1. Pt2SeS (Fmmm), -1.5% uniaxial strain along [100]: LDA computed bandgap energy 0.15 eV
2. Sr4Zr3O10 (Pbca): HSE computed bandgap energy 5.30 eV
3. NiPtSi$_{4}$ (P4/mmm, tetragonal): r²SCAN mass density 6.98 g/cm³, decomposition energy ΔE$_{d}$ (compound minus competing phases) 45 meV/atom, cohesive energy E$_{c}$ 5.20 eV atom⁻¹, total DOS at the Fermi energy 0.26 per eV per atom
4. HgGa$_{2}$Se$_{2}$ (R$\bar{3}$m, rhombohedral): HSE computed bandgap energy 1.79 eV
5. Na$_{3}$Y$_{3}$HfSe$_{8}$ (R$\bar{3}$m, rhombohedral): r2SCAN+rVV10 E$_{form}$ -1.89 eV atom⁻¹
6. Na3AlF6 (Immm), (001) surface, ending in NaF over NaAlF4, from the bulk band edges: r²SCAN surface ionization potential (IP) 7.87 eV
7. Ca5Si6O17·5H2O (Cm): r2SCAN+rVV10 E$_{form}$ -2.50 eV atom⁻¹ [expt.: Ca5Si6O17(H2O)5 (phase not stated): formation enthalpy -10392 kJ/mol (298 K)]
8. Li$_{3}$Ga(BO$_{3}$)$_{2}$ (P$\bar{1}$, triclinic), (100) slab, O-terminated, with Li$_{2}$B, O and O beneath, from the bulk band edges: HSE surface ionization potential (IP) 7.24 eV
9. TaMo$_{2}$B$_{2}$ (P4/mbm, tetragonal), (001)-plane biaxial strain: +1.6%: HISS computed bandgap energy 0.00 eV
10. Mg2HgCdSe4 (I-42m), Cd vacancy: r2SCAN+rVV10 with HSE06 band edges (remark: further charges may be stable) zero-phonon transition energy for electron capture by the q = -1 defect 0.81 eV, reorganisation energy λ for electron capture by a centre of charge -1 0.53 eV, average vibrational quantum for electron capture by a centre of charge -1 21 meV, S (Huang–Rhys, lower bound) for e⁻ capture at q = -1 25.7, classical barrier for electron capture by multiphonon emission at a center of charge -1 0.04 eV
11. Li$_{4}$ScOsO$_{6}$ (C2, monoclinic): r²SCAN antiferromagnetic transition temperature 14 K, T$_{MFA}$ 22 K, Weiss constant θ -43 K, magnon bandwidth 4.8 meV, spin-wave velocity along the fastest direction 3.0 km/s, spin-wave velocity along the slowest direction 1.3 km/s
12. ZnC$_{4}$N$_{2}$H$_{4}$I$_{2}$ (P2$_{1}$/m, monoclinic): r2SCAN+rVV10 shifted to the HSE06 gap computed absorption onset relative to the band gap 0.01 eV, direct optical absorption onset E$_{onset}$ at 10 μm⁻¹ 3.36 eV, coefficient of direct absorption for 589 nm light 0.00 per μm, ideal PCE at 0.5 μm absorber thickness (direct transitions only) 8.4 %
13. Ca$_{3}$AlAs$_{3}$ (Pnma, orthorhombic): HSE06 + spin-orbit coupling 600 K thermoelectric power (TEP) without doping -507 μV/K, 900 K thermoelectric power (TEP) without doping -447 μV/K
14. V$_{7}$Co (I4/mmm, tetragonal): r²SCAN elastic tensor component C$_{33}$ 323.4 GPa, elastic tensor component C$_{44}$ 45.44 GPa, Poisson's ratio (Hill) 0.364, speed of sound (longitudinal, polycrystalline) 6.527 km/s, S-wave velocity of the polycrystalline material 3.017 km/s, θ$_{D}$ from elastic constants 433.7 K
15. ScGaO$_{3}$ (R$\bar{3}$, rhombohedral): r²SCAN Bader partial charge averaged over Sc sites 2.09 e, Bader partial charge averaged over Ga sites 2.00 e, Bader partial charge averaged over O sites -1.36 e
16. Cs2Se2 (Pbam): r2SCAN+rVV10 mass density 4.75 g/cm³, decomposition energy ΔE$_{d}$ (compound minus competing phases) -47 meV/atom, cohesive energy E$_{c}$ 2.92 eV atom⁻¹
17. HgAs$_{2}$ (P6$_{3}$/mmc, hexagonal), temperature: 600, bands: hse06, doping: 21: r2SCAN's bands fitted to HSE06's (with spin-orbit coupling) signed HSE06+SOC energy gap of the underlying bands (negative = overlap) 0.81 eV
18. Mn$_{2}$Si (P6$_{3}$/mmc, hexagonal): r²SCAN reflectivity at 450 nm 48 %, reflectivity at 550 nm 50 %, reflectivity at 633 nm 52 %, reflectivity at 650 nm 53 %
19. HfTi4Se10 (P-3m1), on the lattice of HfZr4Se10: HSE computed direct band gap 0.786 eV
20. Ca$_{2}$ZnO$_{3}$ (Immm, orthorhombic): G0W0+BSE binding energy E$_{bind}$ of the lowest momentum-direct exciton 0.542 eV, index of refraction n at a wavelength of 589 nm accounting for electron-hole attraction 2.047
21. BaN (C2/m, monoclinic): rev-vdW-DF2 magnetization M 0.00 Bohr magnetons per atom
22. MgHf$_{3}$Ru$_{2}$ (P4/mmm, tetragonal): r²SCAN mean Bader atomic volume of magnesium 6.2 Å^3, mean Bader atomic volume of hafnium 17.7 Å^3, mean Bader atomic volume of ruthenium 22.7 Å^3
23. Sb$_{2}$S$_{3}$ (P$\bar{1}$, triclinic), temp. 300 K: r2SCAN+rVV10 median free path ℓ of the phonons that carry heat 16 nm, median group speed of heat-conducting phonon modes 1.4 km/s, median relaxation time of heat-carrying phonons 11 ps
24. BaHfSi3O9 (P-6c2), Nb on Hf's site: HSE (remark: further charges may be stable) charge-state transition level (+1/0) referenced to the VBM 3.89 eV, charge-state transition level (+1/0) under the CBM 2.59 eV, charge-state transition level (0/-1) referenced to the VBM 5.25 eV, charge-state transition level (0/-1) under the CBM 1.22 eV
25. La$_{2}$AgZn$_{4}$Si$_{3}$ (P$\bar{4}$m2, tetragonal): r²SCAN imaginary part of the interband dielectric function at 3 eV 18, imaginary part of the interband dielectric function at 5 eV 7.7
26. CsSc(HPO$_{4}$)$_{2}$ (P2$_{1}$/c, monoclinic): r²SCAN m$_{e}$* along a 11 m_0
27. BaH$_{2}$At (Fmmm, orthorhombic): r2SCAN+rVV10 volume 26.8 Å³/atom
28. SrNiRhSi$_{2}$ (I$\bar{4}$m2, tetragonal): r²SCAN bulk modulus under hydrostatic loading 71.6 GPa
29. CoPt$_{6}$Zn (P4/mmm, tetragonal): r²SCAN volume scaling exponent of the magnetic moment 0.40, bulk modulus under hydrostatic loading 241 GPa
30. molybdenum (110) contact to barium magnesium tungstate (110): r2SCAN+rVV10 with HSE06 band edges (remark: this method failed a lab check: a barrier's change between two metals on one substrate) n-type barrier height 0.26 eV, p-type barrier height 4.03 eV
31. In$_{2}$MoO$_{6}$ (P4$_{2}$/mnm, tetragonal): r2SCAN+rVV10 highest AO figure of merit for longitudinal acoustic waves 4.75 10⁻¹⁵ s³/kg, max. Brillouin FOM (n⁷p²/ρv) 117 10⁻⁹ m² s/kg, orientation-averaged dn/dp -1.99 10⁻³ per GPa, highest photoelastic stress coefficient 5.54 per TPa
32. ordered WSe$_{0.5}$S$_{1.5}$ (Pnma, orthorhombic), hydrogen interstitial defect: the study of a defect (r2SCAN+rVV10, against HSE06's band edges) E$_{form}$ (mid-gap Fermi level, growth conditions favoring the defect) 2.07 eV